Compound & Space group & Functional & Result \\
\hline
HfTaNb2N4 & P2/m & PET-OMat-S (machine-learned potential) & unit cell volume 89.28 Å³; number of atoms in the cell 8 \\
GaBiO$_3$ & P4mm, no. 99 & MACE-MPA-0+D3(BJ) (machine-learned potential) & unit cell volume (Z = 1) 65.76 Å³ \\
Pt2Si & I4/mmm & PET-OMat-S (machine-learned potential) & unit cell volume (Z = 2) 94.45 Å³ \\
W$_3$NbS$_2$Se$_6$ & P3m1, no. 156 & HSE06+D3(BJ) & unit cell volume (Z = 1) 224.2 Å³; volume per atom 18.69 Å³ \\
GaIr$_3$ & Pm-3m, no. 221 & rev-vdW-DF2 & unit cell volume (4 atoms) 57.71 Å³ \\
Mg4Sc2N & I4/mmm & r²SCAN & unit cell volume 291.8 Å³; number of atoms in the cell 14 \\
Y$_2$Sc$_3$N$_5$ & I4/mmm, no. 139 & PET-OMAD-S (machine-learned potential) & unit cell volume (Z = 2) 249.9 Å³ \\
In$_3$PAs$_2$ & P3m1, no. 156 & LDA & unit cell volume (Z = 1) 161.6 Å³ \\
PdIrV$_2$ & P4/mmm, no. 123 & r²SCAN & unit cell volume 55.24 Å³; number of atoms in the cell 4 \\
NbTiZr$_2$N$_4$ & P-6m2, no. 187 & PBEsol & unit cell volume (8 atoms) 86.43 Å³ \\
lautite (CuAsS) & Pnma & MACE-MPA-0 (machine-learned potential) & unit cell volume (Z = 4) 241.0 Å³ \\
Bi2O2Se & I4/mmm & r2SCAN+D4 & unit cell volume 183.9 Å³; number of formula units Z 2; volume per atom 18.39 Å³ \\
PbPdO2 & Pccm & r2SCAN+rVV10 & unit cell volume 241.1 Å³; number of atoms in the cell 16 \\
Co$_4$Fe$_3$B$_3$ & P6$_3$mc, no. 186 & r²SCAN & unit cell volume (20 atoms) 185.6 Å³ \\
ZnHfSb2 & R3m & PBEsol & unit cell volume (hexagonal axes) 369.3 Å³; number of formula units Z 3 \\
ReTaC$_2$ & P-6m2, no. 187 & r²SCAN & unit cell volume (4 atoms) 42.52 Å³ \\